Simulation summary

Formula & Method & Remark & Result \\
\hline
rhombohedral Bi$_2$GeTe$_4$(0001)/tetragonal germanium dioxide (100) interface & r2SCAN+rVV10 with HSE06 band edges & - & valence offset (film less substrate) 3.78 eV \\
cubic strontium titanate (110)/tetragonal AlGaAs$_2$(100) [zincblende (110)] interface & r2SCAN+rVV10 with HSE06 band edges & - & valence offset (film less substrate) -3.21 eV; conduction offset (film less substrate) -1.62 eV \\
tetragonal silver indium selenide (110)/tetragonal silver indium sulfide (110) interface, coincidence cell 2 & r2SCAN+rVV10 with dielectric-dependent hybrid r2SCAN band edges & not checked against measurements & valence offset (film less substrate) 0.57 eV; conduction offset (film less substrate) -0.15 eV \\
tetragonal silver gallium sulfide (101)/cubic TiPtGe(100) interface & r2SCAN+rVV10 with HSE06 band edges & - & valence offset (film less substrate) -0.97 eV; conduction offset (film less substrate) -0.21 eV \\
P63mc ZnS(10-10) [4H polytype] on Cmcm MgTi2O5(001) & r2SCAN+rVV10 with HSE06 band edges & - & valence offset (film less substrate) 0.83 eV; conduction offset (film less substrate) -0.18 eV \\
trigonal germanium dioxide (10$\bar{1}$0)/orthorhombic lanthanum indate (110) interface & r2SCAN+rVV10 with HSE06 band edges & - & valence offset (film less substrate) -2.03 eV; conduction offset (film less substrate) -0.95 eV \\
NaCl-type potassium iodide (100)/orthorhombic silver sulfate (111) interface & r2SCAN+rVV10 with HSE06 band edges & - & valence offset (film less substrate) 0.29 eV; conduction offset (film less substrate) 1.84 eV \\
cubic lithium sulfide (110)/cubic germanium(110) interface, coincidence cell 2 & r2SCAN+rVV10 with HSE06 band edges & - & valence offset (film less substrate) -3.15 eV; conduction offset (film less substrate) 0.499 eV \\
cubic sodium bromide (110)/CrVO4-type indium vanadate (011) interface, coincidence cell 2 & r2SCAN+rVV10 with HSE06 band edges & - & valence offset (film less substrate) 0.226 eV; conduction offset (film less substrate) 0.915 eV \\
orthorhombic SrGa$_2$Te$_4$(110)/trigonal magnesium bromide (0001) interface, coincidence cell 2 & r2SCAN+rVV10 with HSE06 band edges & - & valence offset (film less substrate) 2.07 eV; conduction offset (film less substrate) -2.54 eV \\
rhombohedral RbDyO$_2$(0001)/hexagonal silver cobalt oxide (0001) interface & r2SCAN+rVV10 with HSE06 band edges & 4f levels left out & valence offset (film less substrate) -1.63 eV; conduction offset (film less substrate) 0.61 eV \\
chalcopyrite magnesium germanium phosphide (110)/cubic aluminum phosphide (110) interface & HSE06 hybrid DFT & not checked against measurements & valence offset (film less substrate) 0.21 eV; conduction offset (film less substrate) 0.04 eV \\
cubic aluminum phosphide (110)/orthorhombic gold(III) oxide (010) interface & r2SCAN+rVV10 with HSE06 band edges & - & valence offset (film less substrate) 1.17 eV; conduction offset (film less substrate) 0.939 eV \\
cubic strontium chloride (111)/rhombohedral Ba$_3$As$_2$O$_8$(0001) interface & r2SCAN+rVV10 with HSE06 band edges & - & valence offset (film less substrate) -2.17 eV; conduction offset (film less substrate) -1.79 eV \\
cubic aluminum arsenide (110)/tetragonal cadmium silicon arsenide (110) interface, coincidence cell 3 & r2SCAN+rVV10 & this method missed its lab check & valence offset (film less substrate) -0.30 eV; conduction offset (film less substrate) 0.26 eV \\
Pnma Ca2Si(001) on R-3c Al2O3(01-12) & r2SCAN+rVV10 with HSE06 band edges & - & valence offset (film less substrate) 5.09 eV; conduction offset (film less substrate) -2.43 eV \\
cubic lanthanum nitride (100)/tetragonal Ga$_2$AsP(100) [zincblende (110)] interface & r2SCAN+rVV10 with HSE06 band edges & - & valence offset (film less substrate) -0.48 eV; conduction offset (film less substrate) -1.59 eV \\
I41/amd TbVO4(110) on P63mc ZnO(10-10) & r2SCAN+rVV10 with HSE06 band edges & 4f levels left out & valence offset (film less substrate) -1.53 eV; conduction offset (film less substrate) 0.408 eV \\
B1 magnesium oxide (100)/rhombohedral Bi$_2$GeTe$_4$(0001) interface & r2SCAN+rVV10 with HSE06 band edges & - & valence offset (film less substrate) -1.57 eV; conduction offset (film less substrate) 4.78 eV \\
Fm-3m NaBr(100) on Fd-3m Ge(110), fit 2 & r2SCAN+rVV10 with HSE06 band edges & - & valence offset (film less substrate) -2.79 eV; conduction offset (film less substrate) 1.88 eV \\
orthorhombic ruthenium diarsenide (010)/cubic SiGe(110) interface & r2SCAN+rVV10 with HSE06 band edges & - & valence offset (film less substrate) -0.94 eV; conduction offset (film less substrate) -0.95 eV \\
cubic boron arsenide (110)/rhombohedral alumina(01$\bar{1}$2) interface & r2SCAN+rVV10 with HSE06 band edges & - & valence offset (film less substrate) 4.72 eV; conduction offset (film less substrate) -1.72 eV \\
zircon-type calcium chromate (100)/zircon gadolinium vanadate (100) interface & r2SCAN+rVV10 with HSE06 band edges & 4f levels left out & valence offset (film less substrate) -0.156 eV; conduction offset (film less substrate) -1.06 eV \\
Fm-3m SrO(100) on Cmc21 SrBi2Ta2O9(100) & r2SCAN+rVV10 with HSE06 band edges & - & valence offset (film less substrate) 0.793 eV; conduction offset (film less substrate) 1.83 eV \\